| crystal | space group | measured | method | result |
|---|---|---|---|---|
| Li3Mn4AgBi4 | P-4m2 | - | r2SCAN+rVV10 | density 7.09 g/cm³; cohesive energy 2.86 eV/atom |
| Ca3CuSr | Cmcm | - | DFT (PBE) | density 2.42 g/cm³; cohesive energy 2.22 eV/atom; states at Fermi level 0.79 per eV per atom |
| Fe4HgSb12 | Im-3 | - | DFT (r2SCAN) | density 7.89 g/cm³; energy above competing phases 54 meV/atom; cohesive energy 2.87 eV/atom; states at Fermi level 0.25 per eV per atom |
| N2OW2 | R3m | - | r2SCAN+rVV10 | density 12.54 g/cm³; cohesive energy 6.68 eV/atom; states at Fermi level 0.114 per eV per atom |
| ordered inverse spinel lithium iron(II) chloride | - | - | DFT (r2SCAN) | density 2.53 g/cm³; energy above competing phases -6 meV/atom; cohesive energy 3.52 eV/atom |
| ThCr2Si2-type BaCo2As2 | I4/mmm | - | DFT (PBE) | density 6.78 g/cm³; energy above competing phases -74 meV/atom; cohesive energy 4.19 eV/atom; states at Fermi level 0.71 per eV per atom |
| rock-salt magnesium sulfide | Fm-3m | density 2.66 g/cm³ (NaCl type), cohesive energy 4 eV per atom (from formation heats) | DFT (r2SCAN) | density 2.66 g/cm³; energy above competing phases -842 meV/atom; cohesive energy 4.01 eV/atom |
| CoO | Pbca | CoO (Fm-3m): density 6.47 g/cm³ (slightly cobalt-deficient Co1-xO) | r2SCAN+U | density 4.97 g/cm³ |
| NaORb | P4/nmm | - | DFT (PBE) | density 3.66 g/cm³; energy above competing phases 10 meV/atom; cohesive energy 2.70 eV/atom |
| Ga8Rh3Y3 | Immm | - | DFT (r2SCAN) | density 7.54 g/cm³; energy above competing phases 43 meV/atom; cohesive energy 4.45 eV/atom; states at Fermi level 0.51 per eV per atom |
| CrGaSe3 | R3m | - | r2SCAN+rVV10 | density 5.29 g/cm³; energy above competing phases 21 meV/atom; cohesive energy 3.74 eV/atom |
| BO3Sb | P2_13 | - | DFT (r2SCAN) | density 2.47 g/cm³; energy above competing phases 39 meV/atom; cohesive energy 5.40 eV/atom |
| B6Ni12Sr | R-3m | - | DFT (r2SCAN) | density 7.39 g/cm³; energy above competing phases -55 meV/atom; cohesive energy 5.34 eV/atom; states at Fermi level 0.47 per eV per atom |
| CaCuSiH | P-6m2 | - | DFT (r2SCAN) | density 3.89 g/cm³; cohesive energy 3.52 eV/atom; states at Fermi level 0.31 per eV per atom |
| ClF3GeZn | Pnma | - | r2SCAN+D4 | density 3.76 g/cm³ |
| Cd2GeS4 | I-42m | - | r2SCAN+rVV10 | density 4.08 g/cm³; cohesive energy 3.34 eV/atom |
| I6K2Os | P4/mnc | - | r2SCAN+rVV10 | density 5.10 g/cm³; energy above competing phases 69 meV/atom; cohesive energy 2.83 eV/atom; states at Fermi level 0.00 per eV per atom |
| CsHgI2Br | Pbam | - | r2SCAN+rVV10 | density 5.44 g/cm³; energy above competing phases 31 meV/atom; cohesive energy 2.18 eV/atom |
| rock-salt cesium hydride | Fm-3m | density 3.42 g/cm³ (cubic, 298 K), cohesive energy 82 kcal/mol, or 1.78 eV per atom | DFT (r2SCAN) | density 3.42 g/cm³; cohesive energy 1.77 eV/atom |
| Co5Al4Si2 | Immm | - | DFT (r2SCAN) | density 5.95 g/cm³; cohesive energy 4.77 eV/atom; states at Fermi level 0.411 per eV per atom |
| GdRhBiH2 | P63/mmc | - | DFT (r2SCAN) | density 10.23 g/cm³; energy above competing phases 66 meV/atom; cohesive energy 3.85 eV/atom; states at Fermi level 0.22 per eV per atom |
| Au3NaSi | R-3m | - | DFT (r2SCAN) | density 8.84 g/cm³; energy above competing phases 131 meV/atom; cohesive energy 3.36 eV/atom; states at Fermi level 0.16 per eV per atom |
| Ba2AcTaO6 | C2/m | - | DFT (r2SCAN) | density 7.71 g/cm³; cohesive energy 6.59 eV/atom |
| ScNiSi | P63mc | - | DFT (r2SCAN) | density 4.89 g/cm³; energy above competing phases 82 meV/atom; cohesive energy 5.28 eV/atom; states at Fermi level 0.69 per eV per atom |